Simulation summary

Calculations on Pd6Au2Sn intermetallic (space group P42/mnm) with r2SCAN yield an E above hull of 45 meV/atom, an atomization energy per atom of 4.10 eV atom⁻¹, a N(E_F) of 0.40 per eV per atom, a band value of the electronic specific heat coefficient of 8.46 mJ/(mol K²), a density ρ of 13.26 g/cm^3 and a formation energy per atom including spin-orbit coupling of -0.249 eV atom⁻¹. Calculations on amorphous Hf64Al29Zr7 oxide with r2SCAN+rVV10 (remark: a learned potential made the glass) yield a vibrational contribution to the entropy at room temperature of 2.21 k_B per atom and an energy of zero-point motion of 73.6 meV/atom. Calculations on the calcium rhodium antimonide CaRhSb2 (space group R3m) with PBEsol+DMFT yield a γ_el of 3.796 mJ/(mol K²). Calculations on NiGa(s) with r2SCAN yield a ΔV/V on formation from the elements of -19.77 %, a formation energy (E_form) of -69.70 kJ/mol, an E(compound) − E(competing phases) of 7.56 kJ/mol, a tensile modulus of 140.200 GPa, a bulk modulus B of 176.4 GPa and an elastic shear modulus of 51.2 GPa. With PBEsol+DMFT, we obtain for Ti4Mo3 intermetallic (space group Cm) a γ_el of 23.513 mJ/(mol K²). With r2SCAN, we obtain for Mg2GeO4 (space group Pnma) a phonon entropy S_ph(50 K) of 3.5 J/(mol K), a phonon entropy S_ph(100 K) of 18.9 J/(mol K), a phonon entropy S_ph(200 K) of 64.4 J/(mol K), a phonon entropy S_ph(298 K) of 109.2 J/(mol K), a phonon entropy S_ph(600 K) of 210.7 J/(mol K) and a phonon entropy S_ph(1000 K) of 294.7 J/(mol K). With r2SCAN, we obtain for the yttrium iron silicide Y2Fe3Si5 (space group P4/mnc) an E above hull of 6 meV/atom, an atomization energy per atom of 5.11 eV atom⁻¹, a N(E_F) of 0.26 per eV per atom, a band value of the electronic specific heat coefficient of 6.2 mJ/(mol K²) and a density ρ of 5.52 g/cm^3. With PBEsol+DMFT, we obtain for the (11-20) surface of PtNi3Al6 (space group P3m1) (6.1 Å film) a γ_el of 9.79 mJ/(mol K²). Calculations on the zirconium copper antimonide Zr2CuSb3 (space group P-4m2) with r2SCAN, quasi-harmonic to first order, at constant pressure, with the electrons' part, if any yield a r2SCAN isobaric heat capacity at room temperature of 149.4 J/(mol K). Calculations on La4Co2Pd intermetallic (space group I-42d) with r2SCAN yield an E above hull of 117 meV/atom, an atomization energy per atom of 4.36 eV atom⁻¹, a N(E_F) of 0.30 per eV per atom, a band value of the electronic specific heat coefficient of 4.90 mJ/(mol K²) and a density ρ of 7.38 g/cm^3. With r2SCAN, we obtain for the barium yttrium nickel phosphide BaYNi2P2 (space group P-3m1) an E above hull of 63 meV/atom, an atomization energy per atom of 4.82 eV atom⁻¹, a N(E_F) of 0.32 per eV per atom, a band value of the electronic specific heat coefficient of 4.50 mJ/(mol K²) and a density ρ of 5.82 g/cm^3. With PET-OMAD-S (machine-learned potential), we obtain for SnSiO4 (space group Cmmm) a lowest q = 0 optical phonon frequency ν_opt (minus sign if imaginary) of 141.3 cm^-1, an average linear CTE at room temperature of 4.394 ppm/°C, a mode-averaged Grüneisen parameter at room temperature of 1.090, a C_P(T = 300 K) of 102.66 J/(mol K) and a standard entropy at 298.15 K of 85.44 J/(mol K).